NbPt2Zn [P4/mmm] was studied in r2SCAN meta-GGA, where its average interband ε₂ between 800 and 2500 nm equals 35.

A neutral Ga vacancy (site 3 of 4) in monoclinic As4 Ga4 In1 Sb1 [Cm] (simulation box of 30 atoms) was studied in r2SCAN meta-GGA, where its mean radial displacement of the defect's first coordination shell (positive outward) equals -0.173 Å and its greatest distance moved by any host atom equals 0.310 Å.

Within r2SCAN+rVV10, monoclinic K2 Sr1 Te4 Th1 [P2/m] is found to have an E above hull of 9 meV per atom, a cohesive energy per atom of 4.12 eV/atom, a density ρ of 4.93 g/cc and a formation enthalpy with spin-orbit coupling of -1.600 eV/atom.

Within MS0, trigonal Mo1 V5 [P-3m1] is found to have an average DOS within approximately ±0.2 eV of the Fermi level of 1.354 states/eV per atom.